Simulation summary

crystal, symmetry, method, remark, result
Li3Bi5(PO4)6, R3, HSE06 hybrid DFT, -, unit-cell volume (hexagonal axes) 1552 Å³; number of formula units Z 3
SrCrAtO6, P312, r2SCAN meta-GGA, -, unit-cell volume (Z = 1) 129.8 Å³; volume per atom 14.42 Å³
In5AlN6, R3, MACE-MPA-0 (machine-learned potential), -, "unit-cell volume (hexagonal axes, Z = 3) 541.9 Å³; volume per atom 15.05 Å³"
Ba3Cu4As4, C2/m, r2SCAN meta-GGA, -, unit-cell volume 522.1 Å³; number of formula units Z 2
LaLi2Au3, P4/mmm, SevenNet-l3i5 (machine-learned potential), -, unit-cell volume (Z = 1) 117.0 Å³
CSi2, P-3m1, GFN1-xTB (tight binding), doubtful: it relaxed to a cell whose proportions differ from the given one's by over 8%, unit-cell volume 87.04 Å³; number of atoms in the cell 6
CaLa, Pm-3m, GGA-PBE, -, unit-cell volume 78.11 Å³; number of formula units Z 1
NiSnBiSb, Pm, MACE-MPA-0 (machine-learned potential), -, unit-cell volume (8 atoms) 241.7 Å³; volume per atom 30.21 Å³
MgInGaF6, P312, r2SCAN meta-GGA, -, unit-cell volume (Z = 1) 140.9 Å³
VRh, Cmmm, r²SCAN+D3(BJ), -, unit-cell volume (Z = 4) 105.4 Å³; volume per atom 13.18 Å³
NiIr2O5, Cmc2_1, r²SCAN+U, -, unit-cell volume 995.5 Å³; number of atoms in the cell 96; volume per atom 10.37 Å³
Be36(CPN)(CN2)35, Fmm2, r2SCAN meta-GGA, -, unit-cell volume 5518 Å³; number of atoms in the cell 576
Y9Fe4Ni2, P-1, r2SCAN meta-GGA, -, unit-cell volume (Z = 1) 355.7 Å³
GeSiO4, F-43m, SevenNet-0+D3(BJ) (machine-learned potential), -, unit-cell volume 456.2 Å³; number of formula units Z 4
C12N2F10, C2/c, r²SCAN+rVV10, -, unit-cell volume 1063 Å³; number of formula units Z 4; volume per atom 11.07 Å³
BaIr2As2, I4/mmm, GGA-PBEsol, doubtful: it relaxed to a cell whose proportions differ from the given one's by over 8%, unit-cell volume (Z = 2) 208.2 Å³
Xe, Fm-3m, r²SCAN+rVV10, -, unit-cell volume 229.3 Å³; number of atoms in the cell 4
LiIr2B, Fm-3m, GGA-PBE, -, unit-cell volume 171.5 Å³; number of atoms in the cell 16
CaLaMgFeO6, Pc, r²SCAN+rVV10, -, unit-cell volume (20 atoms) 221.0 Å³
Mg2Sc2Cu4B, I4/mmm, PET-OMat-S (machine-learned potential), -, unit-cell volume 278.9 Å³; number of atoms in the cell 18; volume per atom 15.49 Å³
KAgZn3O4, Cm, MACE-MPA-0 (machine-learned potential), -, unit-cell volume 257.6 Å³; number of atoms in the cell 18
rock-salt BaTe, Fm-3m, rSCAN, -, unit-cell volume 354.4 Å³; number of formula units Z 4
Mn3MoRu2, P4/mmm, r2SCAN meta-GGA, doubtful, unit-cell volume 82.54 Å³; number of atoms in the cell 6
NiFe, Pm-3m, GGA-PBE, -, unit-cell volume 23.19 Å³; number of formula units Z 1
Al2SbP, I-42d, r²SCAN+rVV10, -, unit-cell volume 390.1 Å³; number of atoms in the cell 16; volume per atom 24.38 Å³
AlGe8, R-3m, r2SCAN meta-GGA, -, "unit-cell volume (hexagonal axes, Z = 6) 1231 Å³"
LaGe2NbO8, I-4m2, DFT-LDA, -, unit-cell volume 302.7 Å³; number of atoms in the cell 24
palmierite-type Ba3Nb2O8, -, r²SCAN+rVV10, -, "unit-cell volume (hexagonal axes, 39 atoms) 668.1 Å³; volume per atom 17.13 Å³"
Nb3Cu2AuZn6, Cmmm, optB88-vdW, -, unit-cell volume 356.2 Å³; number of formula units Z 2
Cu3VO3, P6_3/mmc, r²SCAN+U, -, unit-cell volume 169.4 Å³; number of atoms in the cell 14
Ti3Pd, Cmcm, HSE06 hybrid DFT, -, unit-cell volume 262.4 Å³; number of formula units Z 4
Si2CGe, Pmn2_1, PET-OMat-S (machine-learned potential), -, unit-cell volume (8 atoms) 120.6 Å³